{"formula": "Cd₂V₂O₇ (cadmium pyrovanadate)", "sg": "C2/m", "case": "(110) facet, 11.1 Å thin film", "xc": "DFT (PBE)", "calculated lowest direct band-gap energy E_dir [eV]": 2.695}
{"formula": "TiMnOsSi", "sg": "F4̄3m", "xc": "DFT (PBE)", "net magnetization [Bohr magnetons per atom]": 0.22}